Within HSE06, O4Pt3Rb2 (R-3m, no. 166) is found to have a unit cell volume (hexagonal axes) of 533.0 Å³ and a number of formula units Z of 3.
Within r2SCAN+rVV10, HfPb2Se4 (Pbam, no. 55) is found to have a unit cell volume (14 atoms) of 389.3 Å³.
Within r²SCAN, PaPt (Pm-3m, no. 221) is found to have a volume of the conventional unit cell (2 atoms) of 42.88 Å³.
Within r²SCAN, AsMnRh (P-62m, no. 189) is found to have a unit-cell volume (Z = 3) of 135.1 Å³ and a volume per atom of 15.01 Å³.
AlLaMgPb2 (P3m1, no. 156) was studied in GGA-PBEsol, where its volume of the conventional unit cell (Z = 1) equals 142.7 Å³.
AlAsGeSe (P3m1) was studied in rVV10, where its unit-cell volume (4 atoms) equals 101.8 Å³.
CoFe2Si (P-43m, no. 215) was studied in r²SCAN, where its unit-cell volume (16 atoms) equals 174.2 Å³ and its volume per atom equals 10.89 Å³.
silver niobium oxide (AgNbO3) (R3c, no. 161) was studied in PET-OMat-S+D3(BJ) (machine-learned potential), where its cell volume V (hexagonal axes, 30 atoms) equals 374.1 Å³.
Ba2FeRh4B4 (Fmmm) was studied in r²SCAN, where its unit-cell volume (44 atoms) equals 659.6 Å³.
Within LDA, MgNY3 (Pm-3m, no. 221) is found to have a conventional cell volume (Z = 1) of 108.8 Å³.
Within r²SCAN, B50C2Mg (P-42m, no. 111) is found to have a unit cell volume (53 atoms) of 389.5 Å³.
EuGa4Ni (Cmcm, no. 63) was studied in r²SCAN, where its cell volume V equals 420.5 Å³ and its number of formula units Z equals 4.
Ag2InGaSe4 (I-4) was studied in r²SCAN, where its unit cell volume (16 atoms) equals 423.0 Å³.
lanthanum niobate (LaNbO4) (F-43m, no. 216) was studied in SevenNet-0+D3(BJ) (machine-learned potential), where its cell volume (24 atoms) equals 881.1 Å³.
zirconium orthosilicate (ZrSiO4) (P2, no. 3) was studied in MACE-MPA-0 (machine-learned potential), where its cell volume V equals 348.6 Å³ and its number of atoms in the cell equals 18.
AuS2I (C2221) was studied in SCAN+rVV10, where its volume of the unit cell (16 atoms) equals 452.3 Å³.
Within MACE-MPA-0 (machine-learned potential), Cu3Ni3Sb2 (Fmmm) is found to have a cell volume V (Z = 4) of 440.6 Å³.
Within r2SCAN+U, Fe2(OH)F5 (C2) is found to have a cell volume of 196.9 Å³ and a number of formula units Z of 2.
Within rev-vdW-DF2, GeO2Zn (Cm, no. 8) is found to have a conventional cell volume (16 atoms) of 213.5 Å³ and a volume per atom of 13.34 Å³.
Within LDA, AlCu2Pd (P4/mmm, no. 123) is found to have a conventional cell volume (Z = 1) of 49.46 Å³.
half-Heusler PtSbSc was studied in SCAN+rVV10, where its unit cell volume (Z = 4) equals 249.5 Å³ and its volume per atom equals 20.79 Å³.
Within MACE-MPA-0 (machine-learned potential), Cu5Mg (R32, no. 155) is found to have a unit cell volume (hexagonal axes, 18 atoms) of 232.5 Å³ and a volume per atom of 12.92 Å³.
Within r²SCAN, As3BrCa2O12Pb3 (P6_3/m, no. 176) is found to have a unit cell volume of 656.0 Å³, a number of formula units Z of 2 and a volume per atom of 15.62 Å³.
FeNiPd2 (P4/mmm, no. 123) was studied in r²SCAN, where its conventional cell volume (4 atoms) equals 53.10 Å³.
Hg4SSeTe2 (P3m1) was studied in Stillinger-Weber (force field), where its unit cell volume equals 239.3 Å³ and its number of formula units Z equals 1.
Within r2SCAN+D3(BJ), AlCl6Sc (C2, no. 5) is found to have a conventional cell volume (Z = 2) of 385.2 Å³.
Within GGA-PBEsol, AgAuIn2S4 (P222_1, no. 17) is found to have a unit-cell volume (Z = 2) of 379.3 Å³ and a volume per atom of 23.71 Å³.
Within SevenNet-l3i5 (machine-learned potential), Ba3Bi2Li2NaSb (Cm, no. 8) is found to have a volume of the conventional unit cell (Z = 4) of 1254 Å³.
Within r²SCAN, PrNiC2 (Amm2) is found to have a unit cell volume of 108.2 Å³ and a number of atoms in the cell of 8.
Within GGA-PBE, MoPdSi (F-43m, no. 216) is found to have a unit cell volume (12 atoms) of 207.6 Å³.
Al5As4B2Sb3 (R3m, no. 160) was studied in LC-ωPBE, where its volume of the conventional unit cell (hexagonal axes, 42 atoms) equals 912.9 Å³.
Within PET-MAD-S 1.6 (machine-learned potential), GeIn2S4 (C2/m, no. 12) is found to have a unit cell volume (14 atoms) of 313.9 Å³.